When tetragonal AlInP2(112) [zincblende (110)]/zinc-blende BeTe(110) is calculated with r²SCAN+rVV10 with HSE06 band edges, the valence band lineup (AlInP2 measured from BeTe) is -0.407 eV and the conduction band lineup (AlInP2 measured from BeTe) is -0.604 eV.
When orthorhombic GeS(001)/rhombohedral GaF3(01-12) is calculated with r²SCAN+rVV10 with HSE06 band edges, the valence band lineup (GeS measured from GaF3) is 6.62 eV and the conduction band lineup (GeS measured from GaF3) is 0.54 eV.
We ran r²SCAN+rVV10 with HSE06 band edges on P2/c GdTaO4(001) on P-4m2 Si3Ge(112) [diamond structure (110)] (remark: 4f levels left out) and found that its valence band lineup (GdTaO4 measured from Si3Ge) is -4.42 eV and its conduction band lineup (GdTaO4 measured from Si3Ge) is 0.360 eV.
When monoclinic HfZrO4(001) [ferroelectric hafnia (100)]/trigonal La2O2Se(0001) is calculated with r²SCAN+rVV10 with HSE06 band edges, the valence band lineup (HfZrO4 measured from La2O2Se) is -1.64 eV and the conduction band lineup (HfZrO4 measured from La2O2Se) is 0.819 eV.
When rock-salt LuN(100)/tetragonal SrTiN2(001) is calculated with r²SCAN+rVV10 with HSE06 band edges, the valence band lineup (LuN measured from SrTiN2) is 0.11 eV and the conduction band lineup (LuN measured from SrTiN2) is -0.74 eV.
When rhombohedral RbSmO2(10-14)/tetragonal InGaSb2(100) [zincblende (110)] is calculated with r²SCAN+rVV10 with HSE06 band edges (remark: 4f levels left out), the valence band lineup (RbSmO2 measured from InGaSb2) is -2.38 eV and the conduction band lineup (RbSmO2 measured from InGaSb2) is 2.40 eV.
When C2/m Zn2V2O7(110) on P63/mmc Al5C3N(0001) is calculated with r²SCAN+rVV10 with HSE06 band edges, the valence band lineup (Zn2V2O7 measured from Al5C3N) is -2.59 eV and the conduction band lineup (Zn2V2O7 measured from Al5C3N) is -1.44 eV.
We ran r²SCAN+rVV10 with HSE06 band edges on trigonal SrMg2Sb2(10-11)/orthorhombic BaGeO3(001) and found that its valence band lineup (SrMg2Sb2 measured from BaGeO3) is 4.48 eV and its conduction band lineup (SrMg2Sb2 measured from BaGeO3) is 0.27 eV.